| Compound | Space group | Method | Remark | Result |
|---|---|---|---|---|
| VMoPd10 | C2/m | r2SCAN | - | unit-cell volume (Z = 2) 356.5 Å³ |
| La3Te4 | I-43d | r2SCAN+D3 | - | volume of the unit cell 898.2 Å³; number of formula units Z 4; volume per atom 32.08 Å³ |
| PdAg | P-6m2 | LDA | - | unit cell volume 30.04 Å³; number of atoms in the cell 2 |
| Ba2ZrPbO6 | Fm-3m | MACE-MPA-0 (machine-learned potential) | - | conventional cell volume (40 atoms) 636.4 Å³; volume per atom 15.91 Å³ |
| Li2ZrS3 | C2/m | r2SCAN+D4 | - | cell volume (Z = 4) 427.4 Å³ |
| TiWRuCu | P4mm | r2SCAN | - | unit-cell volume (Z = 1) 57.27 Å³ |
| B1 calcium monoselenide | - | r2SCAN | - | unit-cell volume (Z = 4) 209.0 Å³ |
| Sr2MnAmO6 | Fm-3m | r2SCAN+U | - | unit cell volume (40 atoms) 534.4 Å³; volume per atom 13.36 Å³ |
| BeMg2O3 | Imm2 | PBEsol | - | conventional cell volume 120.9 Å³; number of atoms in the cell 12; volume per atom 10.07 Å³ |
| Sc3SiC | P4/mbm | r2SCAN | - | cell volume (Z = 2) 172.6 Å³ |
| anti-CdI2-type dititanium monoxide | - | HSE06 | - | conventional cell volume 35.70 Å³; number of formula units Z 1 |
| MnAuCoGe | F-43m | MACE-MPA-0 (machine-learned potential) | - | cell volume 233.7 Å³; number of formula units Z 4 |
| Ag2CdSiTe2S2 | C2 | r2SCAN | - | conventional cell volume 421.9 Å³; number of atoms in the cell 16; volume per atom 26.37 Å³ |
| Mg3Zn3S4Se2 | P3m1 | PET-OMAD-S (machine-learned potential) | - | unit cell volume 263.3 Å³; number of formula units Z 1 |
| La3MnBr3 | Pm-3m | PET-OMat-S (machine-learned potential) | not the ground state | unit cell volume (Z = 1) 223.4 Å³; volume per atom 31.91 Å³ |
| Ti3MoC4 | R-3m | PET-MAD-S 1.6 (machine-learned potential) | - | unit cell volume (hexagonal axes) 245.5 Å³; number of atoms in the cell 24 |